Be1 F1 H1 O1 (#33) by DFT-r2SCAN -> magnetic moment 0.00 μB per formula unit
As4 Be1 Rh6 (#187) by DFT-r2SCAN -> magnetic moment 0.00 μB per formula unit
Ba5Pb11F32 (I4/mmm) by PBE0 -> magnetic moment 0.00 μB per formula unit
CuBe4 (R-3m) by DFT-r2SCAN -> magnetic moment 0.00 μB per formula unit
Sr3BrCl2F3 (Pmmn) by DFT-PBE -> magnetic moment 0.00 μB per formula unit
Ba2MoReO6 (Fm-3m) by r2SCAN+U -> magnetic moment 1.0 μB per formula unit
Nb1 Ta1 W1 (#42) by DFT-r2SCAN -> magnetic moment 0.00 μB per formula unit
V2TaNbO8 (Immm) by revPBE (remark: another spin order may be lower) -> magnetic moment 3.97 μB per formula unit
anti-Ruddlesden–Popper Ca4As2O (I4/mmm) by r2SCAN+rVV10 -> magnetic moment 0.00 μB per formula unit
Na2MoOBr5 (I4mm) by DD-PBE0 (remark: not the ground state) -> magnetic moment 1.00 μB per formula unit
Cl38 F1 H1 K8 Sn7 Sr9 (#1) by r2SCAN+rVV10 -> magnetic moment 0.00 μB per formula unit
Al3 Cu1 Ti2 (#194) by DFT-r2SCAN -> magnetic moment 1.68 μB per formula unit
As2 B1 Fe6 (#189) by DFT-r2SCAN (remark: the magnetic order is undecided) -> magnetic moment 14.21 μB per formula unit
Al1 Ga3 Mn16 Ti4 (#215) by DFT-r2SCAN (remark: doubtful: the cells may be in different spin or electronic states, so their differences needn't come from the stated change; another spin order may be lower) -> magnetic moment 13.17 μB per formula unit
Fr1 Te2 V1 (#15) by r2SCAN+D3(BJ) -> magnetic moment 2.0 μB per formula unit
Fe5 Ga1 V4 (#123) by DFT-r2SCAN (remark: doubtful; other calculations of this phase find no net moment) -> magnetic moment 2.63 μB per formula unit
FeCoNi3Pt3 (C2/m) by DFT-r2SCAN (remark: another spin order may be lower) -> magnetic moment 9.26 μB per formula unit
La7 Y3 (#71) by DFT-r2SCAN -> magnetic moment 0.00 μB per formula unit
B3 N1 O3 (#155) by DFT-HSE06 -> magnetic moment 0.00 μB per formula unit
Co3 O4 Rb2 (#15) by PBE+U -> magnetic moment 0.00 μB per formula unit
HfSn2O6 (I4/mmm) by r2SCAN+rVV10 -> magnetic moment 0.00 μB per formula unit
Pd9 Si2 (#62) by DFT-r2SCAN -> magnetic moment 0.00 μB per formula unit
Ba2LaRuO6 (P-1) by LAK (remark: another spin order may be lower) -> magnetic moment 3.0 μB per formula unit
B2 Mn4 W1 (#65) by DFT-r2SCAN (remark: the magnetic order is undecided) -> magnetic moment 0.00 μB per formula unit